When orthorhombic MnPdRhS4 (space group #74) is calculated with r2SCAN, the main component V_zz of the EFG tensor at Mn is -1.12 ×10²¹ V/m², the electric field gradient asymmetry η at the manganese nucleus is 0.32, the Mn quadrupolar coupling constant C_Q (absolute value) is 8.94 MHz, the position of the highest-frequency peak in the manganese NQR spectrum is 2.63 MHz, the main component V_zz of the EFG tensor at Rh is -1.94 ×10²¹ V/m² and the electric field gradient asymmetry η at the rhodium nucleus is 0.58.

When tetragonal BaSrTe2 (space group #123) is calculated with r2SCAN+rVV10, the average vibrational frequency of the barium atoms is 90 cm⁻¹, the average vibrational frequency of the strontium atoms is 93 cm⁻¹ and the average vibrational frequency of the tellurium atoms is 85 cm⁻¹.

When orthorhombic RuSi2 (space group #64) is calculated with r2SCAN, the mean Ru on-site force constant is 320 N/m and the mean Si on-site force constant is 206 N/m.

When orthorhombic RhIr2Pt6 (space group #69) is calculated with r2SCAN, the density of states at the Fermi energy including spin-orbit interaction is 1.33 per eV per atom and the cohesion energy calculated with SO coupling is 5.39 eV atom⁻¹.

When K on the Er site in orthorhombic K3ErSi3O8(OH)2 (space group #62) is calculated with HSE06 (remark: further charges may be stable; 4f levels left out), the charge-state transition level (-/2-) referenced to the VBM is 1.83 eV and the charge-state transition level (-/2-) under the CBM is 4.71 eV.

When rhombohedral RbNCO (space group #160) is calculated with PBE0, the computed band-gap energy is 6.37 eV.

When NiAs-type aluminum arsenide (space group #194) is calculated with BEEF-vdW, the electronic DOS in a window of about ±0.2 eV centered on the Fermi energy is 0.198 states/eV per atom and the ⟨v_F⟩ is 6.810 10⁵ m/s.

When cubic perovskite cesium cadmium chloride (+1.5% (001) biaxial strain) is calculated with PBEsol, the energy relative to the unstrained structure is 2.317 meV atom⁻¹ and the half-trace of the in-plane stress tensor (compression negative) is 0.986 GPa.